Simulation summary

formula & symmetry & functional & energy above the convex hull [meV atom⁻¹] & energy of cohesion [eV per atom] & electronic density of states at the Fermi level N(E$_F$) [per eV per atom] & bare electronic specific heat coefficient γ [mJ/(mol K²)] & volumetric mass density [g cm⁻³] \\
\hline
Ni$_2$ScAs$_2$ & P4/nmm & DFT (r2SCAN) & 123 & 4.49 & 0.57 & 6.75 & 6.91 \\